Computed values

Crystal	Symmetry	Theory	Result
AgCoS₂	R3m	r²SCAN+rVV10	crystallographic density Dx 5.93 g/cm³; cohesive energy of the solid 3.95 eV atom⁻¹
half-Heusler LuPdSb	F4̄3m	DFT (LDA)	calculated Eg (direct) 0.843 eV
KMo₂OF₅	I222	DFT (r2SCAN)	maximum altermagnetic spin splitting 0.00 eV; average altermagnetic spin splitting 0.001 eV; energy by which the lowest altermagnetic ordering is favored over its best non-AM competitor 31.1 meV per magnetic atom
TaWAs₄	Cm	DFT (r2SCAN)	energy width of the hyperbolic regime 0.10 eV; chroma 0.00; lightness L* 74; a* (+ red, − green) 0.00; yellowness (b*) 0.00; minimum plasma frequency over polarization directions 2.56 eV